| compound | symmetry | system | method | remark | result |
|---|---|---|---|---|---|
| cubic perovskite BZO | - | aluminum-for-zirconium substitution (AlZr) | r²SCAN with HSE06 band edges | - | number of unpaired electrons (q = +2) 1; number of unpaired electrons (q = 0) 1; number of unpaired electrons (q = -1) 0.00 |
| amorphous LaAlO3 | - | C on O's site, mean over sites | HSE06 hybrid DFT | this method failed its lab check; a learned potential made the glass | E(2−/−) - E_VBM 3.73 eV; E_CBM - E(2−/−) 1.54 eV; E(−/+) - E_VBM 3.56 eV; E_CBM - E(−/+) 1.70 eV; E(2−/0) - E_VBM 3.60 eV; E_CBM - E(2−/0) 1.67 eV |
| GeSi₃Sn₂ | P3m1 | - | DFT-LDA | - | elastic-constant Debye temperature TD 366.2 K |
| Na₂O₁₉Ti₉ | C2/m | - | r2SCAN meta-GGA | - | convex hull distance ΔE_hull 21 meV atom⁻¹; atomisation energy per atom 6.46 eV/atom; theoretical density 3.72 g/cc |
| GaZr₂ | I4/mcm | (211)-oriented surface | r2SCAN meta-GGA | - | γ_surf 1.79 J/m² |
| ordered In₀.₆Al₀.₄P₀.₆As₀.₄ | R3m | - | HSE06 hybrid DFT | - | calculated Eg 1.47 eV |
| LaPd₄Sr₃ | P4/mmm | - | r2SCAN meta-GGA | - | interband imaginary permittivity ε″ at 3 eV 7.0; interband imaginary permittivity ε″ at 5 eV 5.4 |
| ClCoS | Pmmn | - | r²SCAN+rVV10 shifted to the HSE06 gap | - | refractive index at 589 nm for light polarized along a 3.32; real part of the refractive index for E ∥ b at 589 nm 3.21; refractive index nc at 589 nm 2.83 |